Computed values

PBEsol+D3 gives I₄BrF₃ in Imm2, orthorhombic a G_VRH of 7.01 GPa, a Hill-averaged Young's modulus of 18.99 GPa, a highest zone-center phonon frequency of the computed cell of 403.8 cm^-1, a ν_VRH of 0.355, a polycrystalline longitudinal sound velocity of 2.467 km s⁻¹ and a speed of sound (shear waves, polycrystal) of 1.169 km s⁻¹.